* BaIr2B2 (I4/mmm, tetragonal): r²SCAN, from the optical spectrum plasma frequency of the conduction electrons 3.24 eV